DFT results

BaRuPb2O6 (#148) by OFR2 -> cell volume V (hexagonal axes) 468.5 Å³, number of formula units Z 3
KTi3Mo10S26 (#174) by r²SCAN -> cell volume V (40 atoms) 994.0 Å³
Ru2Cr4O11 (#12) by PBE+U -> cell volume V (34 atoms) 373.3 Å³
rhombohedral Sb (R-3m) by PW91 -> cell volume V (hexagonal axes, 6 atoms) 192.6 Å³, volume per atom 32.09 Å³